Calculated properties

We ran r2SCAN + SOC on wurtzite CdTe (P6₃mc) (remark: The undoped crystal's own electrons and holes change the coefficient by 10 μV/K or more up to 10¹⁸ per cm³ at 900 K, and the second set's often at heavier doping and lower temperature too. Those values hang on the gap, and on giving electrons and holes the same relaxation time. r2SCAN usually makes a gap too narrow. HSE06 gives these bands a gap of 1.32 eV) and found that its undoped electrical conductivity over relaxation time at 600 K is 0.00017 ×10¹⁸ per Ω m s and its undoped electrical conductivity over relaxation time at 900 K is 0.0084 ×10¹⁸ per Ω m s.